Calculated properties

Task: estimate the DFT-r2SCAN result for Ca6YIr2 (C2/c).
Answer: net Bader charge of iridium -3.23 e